CsClO₃ in R3m, hole transport by HSE06+SOC -> max. power factor/τ (T = 300 K) 7.5 ×10¹⁰ W/(m K² s), max. power factor/τ (T = 600 K) 13 ×10¹⁰ W/(m K² s), max. power factor/τ (T = 900 K) 13 ×10¹⁰ W/(m K² s)
ordered ZnSe₀.₅S₀.₅ in P3m1, hole transport by HSE06+SOC -> maximum S²σ/τ at 300 K for abs(S) ≥ 100 μV/K 3.5 ×10¹⁰ W/(m K² s)
Zn₃(BO₃)(PO₄) in Cm, electrons as charge carriers by HSE06+SOC -> max. power factor/τ (T = 300 K) 2.8 ×10¹⁰ W/(m K² s), max. power factor/τ (T = 600 K) 7.8 ×10¹⁰ W/(m K² s), max. power factor/τ (T = 900 K) 14 ×10¹⁰ W/(m K² s)
KAg₂SbS₄ in I-42m, hole transport by r2SCAN+SOC (remark: The undoped crystal's own electrons and holes change the coefficient by 10 μV/K or more up to 10¹⁹ per cm³ at 900 K, and the second set's often at heavier doping and lower temperature too. Those values hang on the gap, and on giving electrons and holes the same relaxation time. r2SCAN usually makes a gap too narrow. HSE06 gives these bands a gap of 1.28 eV) -> maximum S²σ/τ at 300 K for abs(S) ≥ 100 μV/K 3.2 ×10¹⁰ W/(m K² s), maximum S²σ/τ at 600 K for abs(S) ≥ 100 μV/K 12 ×10¹⁰ W/(m K² s)
ordered Sr₀.₅Ca₁.₅Si in Pmc2₁, hole transport by r2SCAN+SOC (remark: The undoped crystal's own electrons and holes change the coefficient by 10 μV/K or more up to 10¹⁸ per cm³ at 600 K and up to 10¹⁹ at 900 K, and the second set's often at heavier doping and lower temperature too. Those values, of which some even have their sign reversed, hang on the gap, and on giving electrons and holes the same relaxation time. r2SCAN usually makes a gap too narrow. HSE06 gives these bands a gap of 0.81 eV) -> max. power factor/τ (T = 300 K) 7.4 ×10¹⁰ W/(m K² s), max. power factor/τ (T = 600 K) 18 ×10¹⁰ W/(m K² s), max. power factor/τ (T = 900 K) 26 ×10¹⁰ W/(m K² s)
CaHBr in P4/nmm, electrons as charge carriers by r2SCAN+SOC -> max. power factor/τ (T = 300 K) 6.8 ×10¹⁰ W/(m K² s), max. power factor/τ (T = 600 K) 26 ×10¹⁰ W/(m K² s), max. power factor/τ (T = 900 K) 52 ×10¹⁰ W/(m K² s)
Au₃SnP₇ in P2₁/m, electrons as charge carriers by HSE06+SOC -> max. power factor/τ (T = 300 K) 5.6 ×10¹⁰ W/(m K² s), max. power factor/τ (T = 600 K) 16 ×10¹⁰ W/(m K² s), max. power factor/τ (T = 900 K) 29 ×10¹⁰ W/(m K² s)
Cd2TeSe in I-42d, holes by HSE06+SOC -> max. power factor/τ (T = 300 K) 6.1 ×10¹⁰ W/(m K² s), max. power factor/τ (T = 600 K) 18 ×10¹⁰ W/(m K² s), max. power factor/τ (T = 900 K) 33 ×10¹⁰ W/(m K² s)